At the r²SCAN level, ZnBaSb2 [Pnma] shows a net moment of 0.00 μB per atom.